Computed values

crystal, space group, theory, remark, result
BaSrNH, "R3m, rhombohedral", r2SCAN+rVV10, -, "unit cell volume (hexagonal axes, 12 atoms) 253.4 Å³"
Tm6RuZn5, "Cmmm, orthorhombic", r2SCAN, -, unit cell volume (24 atoms) 497.3 Å³
Ca2Co3Cu, "R-3m, rhombohedral", MACE-MPA-0 (machine-learned potential), -, unit cell volume (hexagonal axes) 287.7 Å³; number of atoms in the cell 18
CoNi3Ge2Si2, "Pm, monoclinic", MACE-MPA-0 (machine-learned potential), -, conventional cell volume (8 atoms) 101.7 Å³; volume per atom 12.72 Å³
Al3V3N8, "P-6, hexagonal", PBEsol, -, unit-cell volume (Z = 1) 173.7 Å³; volume per atom 12.41 Å³
TiNbCo16, "C2/m, monoclinic", PBEsol, -, volume of the unit cell 390.9 Å³; number of atoms in the cell 36
ZrTi2O, Imma, MS0, "doubtful: the cells may differ in a second way, such as a distortion that only some of them made, so their differences needn't come from the stated change", unit-cell volume (Z = 4) 239.6 Å³
Na3Pb2, "C2/m, monoclinic", PBE, -, unit cell volume (Z = 2) 320.5 Å³
Sn2GeSe3, "P-3m1, trigonal", RPBE, -, unit cell volume 166.9 Å³; number of atoms in the cell 6
Pb4SnTe5, "I4/mmm, tetragonal", optB88-vdW, -, conventional cell volume (20 atoms) 722.4 Å³
Ta4Cr, "R-3m, rhombohedral", PBEsol, -, "cell volume V (hexagonal axes, Z = 3) 245.8 Å³"
Y2Rh3Ge, R-3m, r2SCAN, -, "unit cell volume (hexagonal axes, 18 atoms) 317.7 Å³"